1. Zr2CoGe [P2_1/m, no. 11]: r2SCAN meta-GGA shear modulus μ 59.1 GPa, Young's modulus E 154 GPa, Poisson's ratio σ 0.30, ρ_calc 7.28 g/cm^3, bulk modulus 130 GPa, universal anisotropy index A^U 1.9
2. Ag2AuAl [P4/nmm]: r2SCAN meta-GGA shear modulus μ 25.7 GPa, Young's modulus E 71.6 GPa, Poisson's ratio σ 0.39, ρ_calc 10.9 g/cm^3, bulk modulus 112 GPa, universal anisotropy index A^U 5.4
3. Mg18GeSe6S13 [P1, no. 1]: r²SCAN+rVV10 shear modulus μ 53 GPa, Young's modulus E 130 GPa
4. Fe2Ga3 [P-3m1, no. 164]: r2SCAN meta-GGA shear modulus μ 60.0 GPa, Young's modulus E 152 GPa, Poisson's ratio σ 0.27, ρ_calc 7.24 g/cm^3, bulk modulus 108 GPa, universal anisotropy index A^U 0.85
5. Sr8Fe2Ru2O13 [C2/m, no. 12]: r²SCAN+U shear modulus μ 56.7 GPa, Young's modulus E 144 GPa, Poisson's ratio σ 0.27, ρ_calc 5.51 g/cm^3, bulk modulus 101 GPa, universal anisotropy index A^U 0.28
6. Ta2NbMo [P4/mmm, no. 123]: r2SCAN meta-GGA shear modulus μ 46.2 GPa, Young's modulus E 129 GPa, Poisson's ratio σ 0.40, ρ_calc 13.2 g/cm^3, bulk modulus 208 GPa, universal anisotropy index A^U 0.64
7. Sr2Pt3 [Cmce, no. 64]: r2SCAN meta-GGA shear modulus μ 34.8 GPa, Young's modulus E 92.6 GPa, Poisson's ratio σ 0.33, ρ_calc 10.9 g/cm^3, bulk modulus 88.9 GPa, universal anisotropy index A^U 0.60
8. UCoAs2 [P4/nmm, no. 129]: r2SCAN meta-GGA shear modulus μ 65.4 GPa, Young's modulus E 162 GPa, Poisson's ratio σ 0.24, ρ_calc 10.2 g/cm^3, bulk modulus 104 GPa, universal anisotropy index A^U 0.19
9. MgScTiS4 [Pm, no. 6]: r2SCAN meta-GGA shear modulus μ 28 GPa, Young's modulus E 76 GPa
10. YMg2Si2 [P4/mmm, no. 123]: r2SCAN meta-GGA shear modulus μ 48 GPa, Young's modulus E 118 GPa
11. NbWRh6 [P-6m2, no. 187]: r2SCAN meta-GGA shear modulus μ 146 GPa, Young's modulus E 376 GPa, Poisson's ratio σ 0.29, ρ_calc 13 g/cm^3, bulk modulus 294 GPa, universal anisotropy index A^U 0.10
12. MgSi [P2_1/m, no. 11]: r2SCAN meta-GGA shear modulus μ 36 GPa, Young's modulus E 92 GPa
13. MnSnTeO6 [P321, no. 150]: r2SCAN meta-GGA shear modulus μ 65 GPa, Young's modulus E 172 GPa
14. NiRh2Ir [I4/mmm]: r2SCAN meta-GGA shear modulus μ 154 GPa, Young's modulus E 391 GPa, Poisson's ratio σ 0.27, ρ_calc 14.4 g/cm^3, bulk modulus 281 GPa, universal anisotropy index A^U 0.47
15. DyPdSn [Pnma, no. 62]: r2SCAN meta-GGA shear modulus μ 41.0 GPa, Young's modulus E 109 GPa, Poisson's ratio σ 0.32, ρ_calc 9.80 g/cm^3, bulk modulus 101 GPa, universal anisotropy index A^U 0.30
16. La2Rh2Zn15 [R-3m]: r2SCAN meta-GGA shear modulus μ 44.7 GPa, Young's modulus E 116 GPa, Poisson's ratio σ 0.29, ρ_calc 7.92 g/cm^3, bulk modulus 93.3 GPa, universal anisotropy index A^U 0.17
17. Y2CoIn [P4/mmm, no. 123]: r2SCAN meta-GGA shear modulus μ 42 GPa, Young's modulus E 105 GPa
18. HfZr3 [P63/mmc]: r2SCAN meta-GGA shear modulus μ 46.7 GPa, Young's modulus E 121 GPa, Poisson's ratio σ 0.30, ρ_calc 8.08 g/cm^3, bulk modulus 98.9 GPa, universal anisotropy index A^U 0.07
19. Ca2Ni2Rh [Immm, no. 71]: r2SCAN meta-GGA shear modulus μ 37.0 GPa, Young's modulus E 96.7 GPa, Poisson's ratio σ 0.31, ρ_calc 5.44 g/cm^3, bulk modulus 80.6 GPa, universal anisotropy index A^U 0.86
20. Li3LaBi2 [P-3m1]: r2SCAN meta-GGA shear modulus μ 28.8 GPa, Young's modulus E 69.3 GPa, Poisson's ratio σ 0.20, ρ_calc 6.50 g/cm^3, bulk modulus 39.0 GPa, universal anisotropy index A^U 1.2
21. Ni8GaSn8O3(BO3)15 [R3, no. 146]: r²SCAN+U shear modulus μ 87 GPa, Young's modulus E 223 GPa
22. BaZnMo2O8 [P-3m1]: r2SCAN meta-GGA shear modulus μ 21.4 GPa, Young's modulus E 57.7 GPa, Poisson's ratio σ 0.35, ρ_calc 4.29 g/cm^3, bulk modulus 62.6 GPa, universal anisotropy index A^U 0.44
23. NiRh2Se4 [C2/m, no. 12]: r2SCAN meta-GGA shear modulus μ 39.4 GPa, Young's modulus E 101 GPa, Poisson's ratio σ 0.29, ρ_calc 7.48 g/cm^3, bulk modulus 75.1 GPa, universal anisotropy index A^U 0.93
24. Ag8ReSb7Te16 [R-3m, no. 166]: DFT-LDA shear modulus μ 23 GPa, Young's modulus E 62 GPa
25. Ca3Ga3N5 [P-1]: r2SCAN meta-GGA shear modulus μ 51 GPa, Young's modulus E 132 GPa
26. Ba3Co4Si16 [I4/mmm, no. 139]: r2SCAN meta-GGA shear modulus μ 20.4 GPa, Young's modulus E 57.4 GPa, Poisson's ratio σ 0.41, ρ_calc 4.61 g/cm^3, bulk modulus 101 GPa, universal anisotropy index A^U 5.8
27. CHB [P4/nmm]: r²SCAN+rVV10 shear modulus μ 57 GPa, Young's modulus E 136 GPa
28. ScNiGa2 [Cmcm, no. 63]: r2SCAN meta-GGA shear modulus μ 69 GPa, Young's modulus E 174 GPa
29. LiZn2ScS4 [P3m1, no. 156]: r²SCAN+rVV10 shear modulus μ 33 GPa, Young's modulus E 86 GPa
30. Cs3Rb5(SeH)4I4 [R3m]: r²SCAN+rVV10 shear modulus μ 5 GPa, Young's modulus E 13 GPa
31. Sr16Ti12O39 [P1]: r²SCAN+U shear modulus μ 87.0 GPa, Young's modulus E 218 GPa, Poisson's ratio σ 0.25, ρ_calc 4.99 g/cm^3, bulk modulus 148 GPa, universal anisotropy index A^U 0.05
32. HfZrSe4 [C2/m]: r²SCAN+rVV10 shear modulus μ 17.5 GPa, Young's modulus E 44.6 GPa, Poisson's ratio σ 0.27, ρ_calc 6.21 g/cm^3, bulk modulus 26.6 GPa, universal anisotropy index A^U 10